Within r²SCAN, Si on Ga's site next to a vacancy of N in wurtzite GaN [P63mc] (remark: Si_Ga–v_N(+4) may not be converged) is found to have a relative energy of the most stable configuration found at 3.23 Å separation (q = +4, closest pair set to zero) of -0.34 eV, a relative energy of the most stable configuration found at 3.73 Å separation (q = +4, closest pair set to zero) of -0.53 eV, a relative energy of the most stable configuration found at 3.74 Å separation (q = +4, closest pair set to zero) of -0.57 eV and a relative energy of the most stable configuration found at 4.54 Å separation (q = +4, closest pair set to zero) of -0.67 eV.